{"compound": "hexagonal InGaO3", "space_group": "P63/mmc", "method": "r²SCAN", "cell volume V (Z = 2) [Å³]": 115.4, "volume per atom [Å³]": 11.54}
{"compound": "CsTiF4", "space_group": "No. 127", "method": "r²SCAN", "cell volume V [Å³]": 205.2, "number of atoms in the cell": 12}
{"compound": "Na2Ta3N4", "space_group": "No. 164", "method": "r2SCAN+rVV10", "cell volume V [Å³]": 117.0, "number of atoms in the cell": 9, "volume per atom [Å³]": 13.00}
{"compound": "HfSi3CGe3", "space_group": "No. 160", "method": "r²SCAN", "cell volume V (hexagonal axes) [Å³]": 472.0, "number of atoms in the cell": 24}
{"compound": "MgZn2O3", "space_group": "P3m1", "method": "PBEsol", "cell volume V [Å³]": 141.8, "number of atoms in the cell": 12}
{"compound": "Na2Zn7Sn2As8", "space_group": "Pm", "method": "r2SCAN+rVV10", "cell volume V (19 atoms) [Å³]": 422.6}
{"compound": "CrV5O6", "space_group": "R-3m", "method": "r2SCAN+U", "cell volume V (hexagonal axes) [Å³]": 386.3, "number of formula units Z": 3}
{"compound": "Ta2MoNi", "space_group": "No. 123", "method": "EAM (force field)", "cell volume V [Å³]": 61.94, "number of atoms in the cell": 4}
{"compound": "KNbS3", "space_group": "No. 38", "method": "PBEsol", "cell volume V (Z = 2) [Å³]": 229.0}
{"compound": "BeCl2", "space_group": "No. 164", "method": "LDA", "cell volume V [Å³]": 49.38, "number of formula units Z": 1, "volume per atom [Å³]": 16.46}
{"compound": "TmFe2Si2", "space_group": "No. 139", "method": "PET-OMat-S (machine-learned potential)", "cell volume V [Å³]": 146.0, "number of formula units Z": 2}
{"compound": "SnGeC4", "space_group": "No. 164", "method": "r²SCAN", "cell volume V [Å³]": 131.1, "number of formula units Z": 2}
{"compound": "Co2Ni3Cu3", "space_group": "No. 99", "method": "EAM (force field)", "cell volume V (Z = 1) [Å³]": 90.56}
{"compound": "MnP-type PtGe", "space_group": "Pnma", "method": "rVV10", "cell volume V [Å³]": 140.4, "number of formula units Z": 4}
{"compound": "NaYSeTe", "space_group": "No. 24", "method": "r²SCAN", "cell volume V (16 atoms) [Å³]": 541.1}
{"compound": "ordered Hf3Ge0.5Si0.5", "space_group": "No. 200", "method": "PET-OMAD-S (machine-learned potential)", "cell volume V (8 atoms) [Å³]": 153.7, "volume per atom [Å³]": 19.21}
{"compound": "NaLi5Ga7AlSb2Te12", "space_group": "No. 1", "method": "r²SCAN", "cell volume V [Å³]": 848.7, "number of formula units Z": 1, "volume per atom [Å³]": 30.31}
{"compound": "ZnZrTe", "space_group": "No. 129", "method": "r2SCAN+D4", "cell volume V (Z = 2) [Å³]": 130.5}
{"compound": "LuCdAlC2", "space_group": "No. 115", "method": "PBE", "cell volume V (5 atoms) [Å³]": 81.31}
{"compound": "LiPbBi2", "space_group": "P4/mmm", "method": "r²SCAN", "cell volume V (4 atoms) [Å³]": 115.0}
{"compound": "ordered Na0.75Li0.25HSe", "space_group": "No. 1", "method": "PBEsol", "cell volume V (12 atoms) [Å³]": 268.6}
{"compound": "SrCaZrTiO6", "space_group": "P42/m", "method": "rigid-ion Morse (force field)", "cell volume V [Å³]": 253.9, "number of formula units Z": 2, "volume per atom [Å³]": 12.70}
{"compound": "ScAlO3", "space_group": "No. 221", "method": "SevenNet-l3i5 (machine-learned potential)", "cell volume V (5 atoms) [Å³]": 48.54}
{"compound": "Ba3WN4", "space_group": "No. 217", "method": "r²SCAN", "cell volume V (16 atoms) [Å³]": 316.3, "volume per atom [Å³]": 19.77}
{"compound": "CeScSi", "space_group": "No. 139", "method": "r2SCAN+rVV10", "cell volume V [Å³]": 293.3, "number of formula units Z": 4}
{"compound": "Na3Ca3AlP4", "space_group": "No. 186", "method": "r²SCAN", "cell volume V (Z = 2) [Å³]": 510.2}
{"compound": "SnGeO4", "space_group": "No. 7", "method": "r²SCAN", "cell volume V [Å³]": 202.4, "number of formula units Z": 2}
{"compound": "Tl2Te5", "space_group": "No. 87", "method": "PBE", "cell volume V [Å³]": 528.1, "number of formula units Z": 2}
{"compound": "ε-Ag3Sn", "space_group": "Pmmn", "method": "PBEsol", "cell volume V [Å³]": 145.3, "number of formula units Z": 2}
{"compound": "Lu5YCu4", "space_group": "No. 99", "method": "r²SCAN", "cell volume V [Å³]": 214.6, "number of atoms in the cell": 10}
{"compound": "Zr4CrC2N3", "space_group": "I4/mmm", "method": "PBEsol", "cell volume V [Å³]": 233.8, "number of atoms in the cell": 20}
{"compound": "CuAl", "space_group": "No. 62", "method": "r²SCAN", "cell volume V [Å³]": 106.4, "number of formula units Z": 4}